Calculated properties

Mg4Ag2Zn (R-3m); r2SCAN; dip position in the reflection spectrum: 690 nm; reflectance R(λ$_{dip}$): 69 %
wurtz-stannite Cu$_{2}$MgSiSe$_{4}$, Al-for-Mg substitution ($\mathrm{Al_{Mg}}$); HSE06; (+1/0) defect level above the top of the valence band: 1.92 eV; (+1/0) defect level below the bottom of the conduction band: 0.26 eV; (0/−1) defect level above the top of the valence band: 2.12 eV; (0/−1) defect level below the bottom of the conduction band: 0.06 eV